We ran r2SCAN on Ba12Sm4Co5Al3O30 [P1] and found that its volume of the conventional unit cell (Z = 1) is 825.1 Å³.

When TaW2N3 [P31m] is calculated with PBEsol, the volume of the conventional unit cell (12 atoms) is 143.7 Å³.

When TiZr6Bi [R-3] is calculated with MACE-MPA-0 (machine-learned potential), the volume of the conventional unit cell (hexagonal axes) is 537.5 Å³, the number of atoms in the cell is 24 and the volume per atom is 22.40 Å³.

When TlTaS3 [Cmc21] is calculated with r2SCAN, the volume of the conventional unit cell (Z = 4) is 552.2 Å³ and the volume per atom is 27.61 Å³.

We ran r2SCAN on rhombohedral silver bismuth selenide and found that its volume of the conventional unit cell (hexagonal axes, 12 atoms) is 298.3 Å³ and its volume per atom is 24.86 Å³.

When CsK2CeF6 [R3] is calculated with r2SCAN+U, the volume of the conventional unit cell (hexagonal axes, 30 atoms) is 672.6 Å³.

When trimanganese silicide (Mn3Si) [I4/mmm] is calculated with r2SCANh, the volume of the conventional unit cell (Z = 2) is 111.1 Å³ and the volume per atom is 13.89 Å³.

We ran r2SCAN+U on CrGeO4 [I41md] and found that its volume of the conventional unit cell is 225.4 Å³ and its number of formula units Z is 4.

When VMnAu [P4/nmm] is calculated with PBEsol, the volume of the conventional unit cell (6 atoms) is 80.94 Å³ and the volume per atom is 13.49 Å³.

When Bi2CdO6 [P-31m] is calculated with r2SCAN+rVV10, the volume of the conventional unit cell is 131.0 Å³ and the number of formula units Z is 1.

When scheelite SrWO4 [I41/a] is calculated with LDA, the volume of the conventional unit cell is 328.8 Å³, the number of atoms in the cell is 24 and the volume per atom is 13.70 Å³.

When ordered Ga0.5Al0.5O [R-3m] is calculated with r2SCAN, the volume of the conventional unit cell (hexagonal axes, 12 atoms) is 123.6 Å³.